1. BaCaMg17 (space group R3m): DFT-r2SCAN EPC constant λ 0.31, share of the total EPC constant due to the three lowest-frequency phonon branches 11 %, superconducting transition temperature 0.00 K, superconducting Tc from anisotropic theory 0.00 K, phonon-enhanced Sommerfeld coefficient 31 mJ/(K² mol of formula units), DOS at EF summed over both spin channels 0.52 per eV per atom
2. Rb2ThBr5Cl (space group I4mm): r2SCAN+rVV10 E_above_hull 40 meV atom⁻¹, cohesive energy (E_coh) 3.94 eV per atom, density 4.30 g/cm^3, ΔHf (incl. SOC) -2.082 eV per atom
3. Co6Al19 (space group C2/m): DFT-r2SCAN formation energy -0.34 eV per atom
4. YPd6Sn (space group Fm-3m): DFT (LDA) magnetic moment 0.00 μ_B/atom
5. HgPuSnCl6 (space group P312): r2SCAN+rVV10 E_above_hull 185 meV atom⁻¹, cohesive energy (E_coh) 3.26 eV per atom, density 4.70 g/cm^3
6. glassy SiMgLaOxNy (Si:Mg:La = 63:24:13, O:N = 62:38): DFT-HSE06 (remark: a learned potential made the glass) calculated bandgap with tail states 4.354 eV
7. SrPt2O6 (space group P-31m): DFT-r2SCAN magnetic moment 0.00 μ_B/atom
8. P4mm PbTiO3(100) on R-3 YI3(0001): r2SCAN+rVV10 work of interfacial separation 0.30 J/m², shortest interatomic distance across the interface 3.30 Å, potential step due to the interface dipole 0.53 eV
9. Ti6Co16Si7 (space group Fm-3m): DFT-r2SCAN maximum sphere-projected spin moment 1.14 μ_B, min E(other magnetic orders) − min E(altermagnetic orders) -59 meV per magnetic atom
10. CdBeSe2 (space group Pmc2_1): DFT-r2SCAN ε∞ 6.08, ε_ionic 3.21, refractive index 2.47, optical birefringence 0.082, normal-incidence reflectance below the band gap 0.179, electronic dipole polarizability 13.4 Å³ per formula unit
11. SbClF8 (space group P-1): r2SCAN+rVV10 shifted to the HSE06 gap direct absorption edge (α = 1 μm⁻¹) 5.79 eV, calculated energy difference ΔE (absorption onset minus band gap) 0.37 eV, direct absorption edge (α = 10 μm⁻¹) 6.37 eV, linear absorption coefficient (direct transitions, 589 nm) 0.00 per μm, ideal solar conversion efficiency of a 0.5 micron thick PV cell without phonon-assisted absorption 0.0 %
12. anatase (TiO2), N-N pair (N(O)–N(O)): DFT-HSE06 (remark: a level of N_O–N_O may be missing) metastable transition level ε(+4/+5) measured from the VBM 0.38 eV, metastable transition level ε(+4/+5) measured down from the CBM 3.27 eV, metastable transition level ε(+3/+4) measured from the VBM 2.83 eV, metastable transition level ε(+3/+4) measured down from the CBM 0.82 eV, metastable transition level ε(+2/+3) measured from the VBM 2.17 eV, metastable transition level ε(+2/+3) measured down from the CBM 1.48 eV
13. Li2SiSe2S (space group Cc): DFT-PBEsol volume per atom 21.3 Å3/atom
14. La6Al2SiS14 (space group P3), hole carriers: r2SCAN+SOC (S²σ/τ)_max at T = 300 K 5.1 ×10¹⁰ W/(m K² s), (S²σ/τ)_max at T = 600 K 11 ×10¹⁰ W/(m K² s), (S²σ/τ)_max at T = 900 K 15 ×10¹⁰ W/(m K² s)
15. NaCeCuTe3 (space group Cmcm): r2SCAN+rVV10 closest Cu–Te contact distance 2.60 Å, closest Ce–Te contact distance 3.06 Å, closest Na–Te contact distance 3.28 Å
16. NbPt5 (space group Cmmm): DFT-r2SCAN stiffness coefficient c11 355 GPa, stiffness coefficient c12 223 GPa, stiffness coefficient c13 213 GPa, stiffness coefficient c22 355 GPa, stiffness coefficient c23 216 GPa, stiffness coefficient c33 350 GPa
17. Ta2Pd3Se8 (space group Pbam), Pd on the Ta site, defect formation energy minimized over growth conditions: r2SCAN with HSE06 band edges formation energy (charge +3, Fermi level at VBM) 1.99 eV, formation energy (charge +1, Fermi level at VBM) 1.24 eV, formation energy (charge 0, Fermi level at VBM) 1.77 eV, formation energy (charge -1, Fermi level at VBM) 2.55 eV
18. yellow-phase CsSnI3 (space group Pnma): r2SCAN+rVV10 and r2SCAN frequency of the strongest IR mode 43 1/cm, IR intensity of the most intense mode 228 km/mol, total IR intensity 585 km/mol, highest longitudinal-optic (LO) polar mode frequency 143 1/cm
19. ScAlTeO6 (space group P-31c), Mg on Al's site: DD-RSH-CAM (remark: further charges may be stable) transition level ε(-1/0) measured from the VBM 2.06 eV, transition level ε(-1/0) measured down from the CBM 5.09 eV
20. In2AlPSb2 (space group Cm), at 2 GPa: PET-OMat-S (machine-learned potential) min. optical phonon freq. at Γ (imag. as negative) 46.58 1/cm
21. Pd8In2Te (space group P4/mmm): DFT-r2SCAN orbital-resolved DOS at EF for Pd 4d (eV⁻¹ per Pd atom) 0.19, orbital-resolved DOS at EF for In 5s (eV⁻¹ per In atom) 0.11, orbital-resolved DOS at EF for In 5p (eV⁻¹ per In atom) 0.12, orbital-resolved DOS at EF for Te 5s (eV⁻¹ per Te atom) 0.020, orbital-resolved DOS at EF for Te 5p (eV⁻¹ per Te atom) 0.48
22. FrAmCl6 (space group R-3m): r2SCAN+rVV10 electric field gradient Vzz at Fr -1.74 ×10²¹ V/m², quadrupole asymmetry parameter for francium 0.04, electric field gradient Vzz at Cl 11.3 ×10²¹ V/m², quadrupole asymmetry parameter for chlorine 0.16, Cl quadrupolar coupling constant CQ (absolute value) 22.3 MHz, highest nuclear quadrupole resonance frequency of chlorine 11.2 MHz
23. PbZnTe2 (space group C2/m): DFT-r2SCAN electron effective mass 0.20 m0
24. Na3Ba2UO6 (space group C2/m): r2SCAN+U formation energy -2.70 eV per atom
25. Cr4Si4O13 (space group P-1): r2SCAN+U E_above_hull 110 meV atom⁻¹, density 3.77 g/cm^3
26. MnNb3S6 (space group P6_322): DFT-r2SCAN average vibrational frequency of the manganese atoms 148 1/cm, average vibrational frequency of the niobium atoms 204 1/cm, average vibrational frequency of the sulfur atoms 294 1/cm
27. (1 0 0) Pt2Ni surface (space group I4/mmm), t_film = 4.1 Å: PBEsol+DMFT maximum dynamically screened moment of a d shell in the paramagnetic state 0.767 μ_B, largest unscreened (instantaneous) d-shell local moment 1.086 μ_B
28. Ta4MoC4 (space group I4/m): DFT-r2SCAN formation energy -0.62 eV per atom
29. AgHg3 (space group P-6m2): DFT (LDA) calculated energy gap 0.00 eV
30. Mg3Ni2Mn3O8 (space group C222): r2SCAN+U shear elastic modulus 97 GPa, Young's modulus E 246 GPa
31. Ru2Ir3Zn (space group P4/mmm), Mn substituting for Ru, 25% Mn: DFT-PBEsol near-Fermi-level density of states (DOS, window half-width ≈ 0.4 eV) 0.804 states/eV per atom, spin polarization near EF 8.63 %, net spin magnetization integrated over the cell 1.288 μ_B, highest spin magnetic moment among all atomic sites 1.833 μ_B
32. HfS (space group P63/mmc): DFT-PBEsol density 10.61 g/cm^3, mean nearest-neighbor separation 2.586 Å, unit-cell edge length a 3.298 Å, lattice parameter c 6.998 Å, average nearest-neighbor distance at the 6-coordinate Hf site 2.586 Å